crystal, space group, case, theory, remark, result, experimental value
B4RuW, P-6m2, -, DFT-r2SCAN, -, average volume per atom 9.2 Å³/atom, -
IrSc3, Immm, 193Ir Mössbauer spectrum, DFT-r2SCAN, -, Ir IS vs. Ir metal 2.03 mm/s, -
Al3BInSb5, R3m, -, DFT-r2SCAN, -, reflectance (589 nm) 37.33 %; index of refraction at 589 nm 4.057; extinction coefficient k at 589 nm 0.566; index of refraction at 193 nm 0.846; extinction coefficient k at 193 nm 2.339, -
niobium monoarsenide, Cmcm, -, DFT-r2SCAN, -, R at λ = 450 nm 47 %; R at λ = 550 nm 51 %; R at λ = 633 nm 52 %; R at λ = 650 nm 53 %, -
Ge3N4, P31c, "Si on N's site, site 6c at 0.0 0.68 0.04", r2SCAN with HSE06 band edges, -, "ZPL (h⁺ capture at q = -1) 2.24 eV; E_rel (h⁺ capture at q = -1) 0.66 eV; avg. phonon energy (h⁺ capture at q = -1) 51 meV; S (Huang–Rhys, lower bound) for h⁺ capture at q = -1 13.0; emission maximum assuming radiative hole capture by a center of charge -1 1.58 eV", -
Pt2Se3Te, P3m1, -, r2SCAN+D3(BJ), -, formation energy per atom -0.42 eV atom⁻¹, -
OS6Sn2Sr2Zn, P-42_1m, -, DFT-r2SCAN, -, length of lattice vector a 9.709 angstrom; c 6.372 angstrom, "a = 9.664, c = 6.33 Å (tetragonal)"
AgF5Fr, Immm, -, r2SCAN shifted to the HSE06 gap, -, electronic contribution to the dielectric constant 17.7; Δn(λ → ∞) 4.961; birefringence value (Δn) at λ = 589 nm 1.763; optical absorption edge at 1 μm⁻¹ (direct transitions only) 1.43 eV; calculated absorption onset energy minus bandgap 0.07 eV, -
Co2Hf8Pt, C2/m, -, DFT-r2SCAN, -, EFG tensor eigenvalue Vzz for Co 3.02 ×10²¹ V/m²; electric field gradient asymmetry η at the cobalt nucleus 0.82; Co NQCC (absolute value) 30.7 MHz; highest NQR transition frequency for Co 6.09 MHz, -
CoNbZr, Fddd, -, DFT-r2SCAN, -, R at λ = 450 nm 57 %; R at λ = 550 nm 58 %; R at λ = 633 nm 60 %; R at λ = 650 nm 62 %, -
amorphous tantalum bismuth oxide (Ta0.8Bi0.2O2.3), -, -, r2SCAN+rVV10, a learned potential made the glass, harmonic specific heat at 500 K 0.327 J/(g K); harmonic specific heat at 600 K 0.338 J/(g K), -
LaRh2Ti2(100) surface, I4/mmm, 4.3 Å thick film, DFT-r2SCAN, -, electron work function 3.58 eV, -